Task: estimate the r²SCAN+rVV10 result for AlLiP₂S₆ (P3̄1c).
Answer: density 2.44 g/cm3, energy above the convex hull of competing phases -25 meV atom⁻¹ and crystal binding energy relative to isolated atoms 3.87 eV per atom

Task: estimate the r²SCAN+rVV10 result for NaLaS2 (R-3m).
Answer: density 3.74 g/cm3, energy above the convex hull of competing phases -43 meV atom⁻¹ and crystal binding energy relative to isolated atoms 5.01 eV per atom

Task: estimate the DFT-PBE result for Co₂Ge₃S₃ (R3̄).
Answer: density 5.42 g/cm3, energy above the convex hull of competing phases 76 meV atom⁻¹, crystal binding energy relative to isolated atoms 4.16 eV per atom and DOS(E_F) 0.02 per eV per atom
In the lab, CoGe1.5S1.5 (alloy, skutterudite-type, ordered anions, R3) shows a density of 5.57 g/cm³ (298 K, X-ray density).

Q: What does DFT-r2SCAN give for GaZn₃Ni₄ (P4/mmm)?
A: The density is 8.92 g/cm3, the energy above the convex hull of competing phases is 4 meV atom⁻¹, the crystal binding energy relative to isolated atoms is 3.52 eV per atom and the DOS(E_F) is 0.48 per eV per atom.